Computed values

| crystal | symmetry | theory | result |
|---|---|---|---|
| RhNiMo₂ | Cmmm, orthorhombic | PET-OMat-S (machine-learned potential) | lowest optical phonon at the zone centre (negative if imaginary) 76.28 cm⁻¹ |
| SnHfGe₂O₈ | Cmmm, orthorhombic | PET-MAD-S 1.6 (machine-learned potential) | lowest optical phonon at the zone centre (negative if imaginary) 96.43 cm⁻¹; mean lattice thermal conductivity at 300 K 20.28 W/(m K); mean lattice thermal conductivity at 300 K with a single isotope of each element 20.76 W/(m K) |
| SrN₆ | Fddd, orthorhombic | GGA-PBEsol | lowest optical phonon at the zone centre (negative if imaginary) 57.59 cm⁻¹; mean electronic relative permittivity 3.035; long-wavelength refractive index (mean over directions) 1.742 |
| KrF₃ | P2₁/c, monoclinic | rVV10 | lowest optical phonon at the zone centre (negative if imaginary) 32.61 cm⁻¹ |
| Sn₂Cu₄La | I4/mcm, tetragonal | HSE | lowest optical phonon at the zone centre (negative if imaginary) 61.28 cm⁻¹ |
| Ru₃CN₂ | Amm2, orthorhombic | HSE | lowest optical phonon at the zone centre (negative if imaginary) -141.8 cm⁻¹ |
| Fe₂BaSi | P6₃/mmc, hexagonal | MACE-MPA-0 (machine-learned potential) | lowest optical phonon at the zone centre (negative if imaginary) 42.89 cm⁻¹ |
| AlBAsSb | Pmm2, orthorhombic | PET-MAD-S 1.6 (machine-learned potential) | lowest optical phonon at the zone centre (negative if imaginary) 113.9 cm⁻¹ |